{"formula": "ordered SrSe0.2S0.8", "sg": "C2/m", "case": "interstitial H (H_i)", "xc": "hybrid DFT (HSE06)", "(+/−) charge transition level above the VBM [eV]": 2.07, "(+/−) charge transition level below the CBM [eV]": 1.22}
{"formula": "FO4PZr", "sg": "C2/c", "case": "Cl dopant on an O site (Cl_O), Wyckoff site 8f, x = 0.16, y = 0.01, z = 0.41", "xc": "hybrid DFT (HSE06)", "(+/−) charge transition level above the VBM [eV]": 4.65, "(+/−) charge transition level below the CBM [eV]": 1.48}
{"formula": "ordered MgTe0.25Se0.75", "sg": "R3m", "case": "Se vacancy (V_Se), 3a (0, 0, 0.55)", "xc": "DD-RSH-CAM", "remark": "further charges may be stable", "(2+/0) charge transition level above the VBM [eV]": 1.73, "(2+/0) charge transition level below the CBM [eV]": 1.50, "(0/−) charge transition level above the VBM [eV]": 3.08, "(0/−) charge transition level below the CBM [eV]": 0.15}
{"formula": "barium aluminum oxide (BaAl4O7)", "sg": "Pmn2_1", "case": "O vacancy (V_O), on the 4b lattice site at 0.13, 0.73, 0.83", "xc": "hybrid DFT (HSE06)", "remark": "further charges may be stable", "(2+/0) charge transition level above the VBM [eV]": 3.89, "(2+/0) charge transition level below the CBM [eV]": 2.17}
{"formula": "monoclinic HfO2", "case": "O vacancy next to a S dopant on an O site (V_O–S_O)", "xc": "hybrid DFT (HSE06)", "remark": "S_O–v_O(+6) is lower with its parts further apart; S_O–v_O(+6) has rearranged away from the named sites; S_O–v_O(+6) may not be converged; the host may rearrange around S_O–v_O(+6); a level of S_O–v_O may be missing", "(6+/4+) charge transition level above the VBM [eV]": 0.67, "(6+/4+) charge transition level below the CBM [eV]": 5.02}
{"formula": "B2CS", "sg": "I-42d", "case": "interstitial C", "xc": "r²SCAN with HSE06 band edges", "remark": "further charges may be stable", "(2+/+) charge transition level above the VBM [eV]": 0.01, "(2+/+) charge transition level below the CBM [eV]": 2.21, "(+/0) charge transition level above the VBM [eV]": 0.91, "(+/0) charge transition level below the CBM [eV]": 1.32}
{"formula": "gold aluminum telluride (AuAlTe2)", "sg": "Ibam", "case": "interstitial H (H_i)", "xc": "DD-RSH-CAM", "(+/0) charge transition level above the VBM [eV]": 1.01, "(+/0) charge transition level below the CBM [eV]": 0.60, "(0/−) charge transition level above the VBM [eV]": 1.46, "(0/−) charge transition level below the CBM [eV]": 0.15}
{"formula": "ordered Mg0.5Zn0.5Te", "sg": "P-4m2", "case": "N dopant on a Te site (N_Te)", "xc": "hybrid DFT (HSE06)", "remark": "further charges may be stable", "(0/−) charge transition level above the VBM [eV]": 0.10, "(0/−) charge transition level below the CBM [eV]": 2.44}
{"formula": "wurtzite BeSe", "case": "Be vacancy (V_Be)", "xc": "r²SCAN with HSE06 band edges", "remark": "further charges may be stable", "(−/2−) charge transition level above the VBM [eV]": 1.45, "(−/2−) charge transition level below the CBM [eV]": 2.67}
{"formula": "calcium vanadium oxide (Ca2V2O7)", "sg": "C2/m", "case": "vanadium on the Ca site", "xc": "r²SCAN with HSE06 band edges", "(2+/+) charge transition level above the VBM [eV]": 2.31, "(2+/+) charge transition level below the CBM [eV]": 2.47, "(+/0) charge transition level above the VBM [eV]": 3.41, "(+/0) charge transition level below the CBM [eV]": 1.36}
{"formula": "γ-BLiO2", "case": "B vacancy (V_B)", "xc": "hybrid DFT (HSE06)", "(2−/3−) charge transition level above the VBM [eV]": 3.33, "(2−/3−) charge transition level below the CBM [eV]": 5.88}
{"formula": "sodium palladium oxide (Na2PdO2)", "sg": "Immm", "case": "Pd on the Na site (Pd_Na)", "xc": "hybrid DFT (HSE06)", "(+/0) charge transition level above the VBM [eV]": 0.60, "(+/0) charge transition level below the CBM [eV]": 2.51, "(0/−) charge transition level above the VBM [eV]": 1.93, "(0/−) charge transition level below the CBM [eV]": 1.18}
{"formula": "beta-La2O6W", "case": "W on the La site (W_La), 4a (0.07, 0.08, 0.92)", "xc": "hybrid DFT (HSE06)", "(3+/0) charge transition level above the VBM [eV]": 3.41, "(3+/0) charge transition level below the CBM [eV]": 1.33, "(2−/3−) charge transition level above the VBM [eV]": 4.10, "(2−/3−) charge transition level below the CBM [eV]": 0.65}
{"formula": "BaO7P2Zn", "sg": "P-1", "case": "Cl dopant on an O site (Cl_O), Wyckoff 2i, at 0.3 0.65 0.43 in direct coordinates", "xc": "hybrid DFT (HSE06)", "(+/−) charge transition level above the VBM [eV]": 4.47, "(+/−) charge transition level below the CBM [eV]": 2.03}
{"formula": "bismuth indium molybdenum oxide (Bi3InMo2O12)", "sg": "C2/c", "case": "In vacancy (V_In)", "xc": "r²SCAN with HSE06 band edges", "remark": "further charges may be stable", "(2+/+) charge transition level above the VBM [eV]": 0.75, "(2+/+) charge transition level below the CBM [eV]": 3.21, "(+/3−) charge transition level above the VBM [eV]": 1.58, "(+/3−) charge transition level below the CBM [eV]": 2.38}
{"formula": "BaSrAg2Te2F2", "sg": "P4mm", "case": "interstitial H", "xc": "hybrid DFT (HSE06)", "(+/−) charge transition level above the VBM [eV]": 1.17, "(+/−) charge transition level below the CBM [eV]": 1.12}